Computed values

## RbCo2F6 in Imma
DFT (r2SCAN) results
total spin moment: 0.48 μB per formula unit

## ErNiB4 in Pbam
DFT (r2SCAN) results
remark: 4f moments left out
total spin moment: 0.00 μB per formula unit

## Li7P2Cl in R3m, rhombohedral
DFT (r2SCAN) results
total spin moment: 0.00 μB per formula unit

## alpha-USi2
optB88-vdW results
remark: in its own antiferromagnetic order
total spin moment: 0.00 μB per formula unit

## Ta5GaB2 in I4/mcm, tetragonal
DFT (r2SCAN) results
total spin moment: 0.00 μB per formula unit

## LaMg5P4 in P-3m1
DFT (r2SCAN) results
total spin moment: 0.00 μB per formula unit

## SOD-ZnO
hybrid DFT (HSE06) results
total spin moment: 0.00 μB per formula unit

## Zr10Ni4Pt6In6Sb3Te in P1, triclinic
DFT (r2SCAN) results
total spin moment: 0.00 μB per formula unit

## Ni2BeSi2 in P-3m1, trigonal
DFT (PBEsol) results
total spin moment: 0.00 μB per formula unit

## ZnBeS2 in Pmc21, orthorhombic
DFT (r2SCAN) results
total spin moment: 0.00 μB per formula unit

## Mn3Bi in Pmmn, orthorhombic
DFT (r2SCAN) results
total spin moment: 0.00 μB per formula unit

## Ti6TlBi in Pm-3, cubic
DFT (PBEsol) results
total spin moment: 0.00 μB per formula unit